Calculated properties

orthorhombic PbClF (Pnma, No. 62) by r²SCAN → a-axis hole effective mass 0.83 m_0, hole effective mass along the b axis 1.5 m_0, m_h* (∥ c) 2.1 m_0
TlCdCl3 (Pnma) by r²SCAN+rVV10 → a-axis hole effective mass 0.96 m_0, hole effective mass along the b axis 1.1 m_0, m_h* (∥ c) 7.8 m_0
rhombohedral Cs2LiHg3F12 (R-3, No. 148) by r²SCAN → valence-band hole effective mass within the ab plane 25 m_0
orthorhombic Na2TbMoO4(PO4) (Ibca, No. 73) by r²SCAN → hole effective mass along the b axis 11 m_0, a-axis hole effective mass 13 m_0, m_h* (∥ c) 14 m_0
tetragonal MgSnMoO6 (P42nm, No. 102) by r²SCAN → valence-band hole effective mass within the ab plane 1.8 m_0, m_h* (∥ c) 2.4 m_0
PdSc2NpO8 (Cmmm) by r²SCAN → a-axis hole effective mass 1.2 m_0, m_h* (∥ c) 3.1 m_0, hole effective mass along the b axis 4.9 m_0
Sr2Zn(OH)6 (P21/c) by r²SCAN → m_h* (∥ c) 3.5 m_0, hole effective mass along the b axis 4.9 m_0, hole effective mass perpendicular to the bc plane 14 m_0
trigonal K3CaMg2F9 (P-3m1, No. 164) by r²SCAN → valence-band hole effective mass within the ab plane 4.4 m_0, m_h* (∥ c) 5.0 m_0
rhombohedral PbBi2NiO6 (R3, No. 146) by r²SCAN+U → valence-band hole effective mass within the ab plane 4.9 m_0, m_h* (∥ c) 8.2 m_0
FeOsO4 (I41md) by r²SCAN+U → valence-band hole effective mass within the ab plane 1.1 m_0, m_h* (∥ c) 1.3 m_0
rhombohedral LaIClF (R3m, No. 160) by r²SCAN+rVV10 → valence-band hole effective mass within the ab plane 1.0 m_0, m_h* (∥ c) 22 m_0
monoclinic Mg(ClO3)2·6H2O (P21/c, No. 14) by r²SCAN+rVV10 → m_h* (∥ c) 4.3 m_0, hole effective mass along the b axis 17 m_0
BaSrAg2Se2F2 (P4mm) by r²SCAN → valence-band hole effective mass within the ab plane 0.65 m_0, m_h* (∥ c) 34 m_0
triclinic C3H11NO7P2Zn (P-1, No. 2) by r²SCAN+rVV10 → m_h* at 13° from [11−1] 5.8 m_0, m_h* at 18° from [1−1−1] 8.3 m_0
SrLaAgS3 (P21/m) by r²SCAN+rVV10 → hole effective mass along the b axis 0.40 m_0, hole mass 2° off the a-axis 2.1 m_0, m_h at 2° to the (001) plane normal 7.5 m_0
monoclinic AgIBr2 (C2/m, No. 12) by r²SCAN+rVV10 → hole effective mass along the b axis 0.48 m_0, m_h* (∥ c) 0.97 m_0, a-axis hole effective mass 39 m_0